According to DFT (PBEsol), V2Mn4GeSi (space group P4/mmm) has a cell volume V of 90.59 Å³, a number of formula units Z of 1 and a volume per atom of 11.32 Å³.
At the DFT (PBEsol) level, Y3Co (space group Cmcm) shows a volume of the unit cell (Z = 4) of 397.2 Å³.
At the r2SCAN meta-GGA level, Ga3ZrO6 (space group C2/m) shows a conventional cell volume of 554.4 Å³ and a number of atoms in the cell of 40.
At the MS-PBEl level, CoNi2Al3 (space group P4/mmm) shows a unit-cell volume of 70.21 Å³ and a number of formula units Z of 1.
At the PET-OMat-S (machine-learned potential) level, GeSiC2 (space group P3m1) shows a unit cell volume of 186.0 Å³ and a number of formula units Z of 4.
At the r2SCAN+U+rVV10 level, MoOBr3 (space group P2_1/c) shows a volume of the unit cell (20 atoms) of 509.0 Å³.
At the DFT (PBEsol) level, YVAs2 (space group P4/mmm) shows a conventional cell volume (Z = 1) of 81.03 Å³ and a volume per atom of 20.26 Å³.
At the HSE06 hybrid DFT level, Li2MgBr4 (space group Cmmm) shows a volume of the conventional unit cell (Z = 2) of 334.0 Å³.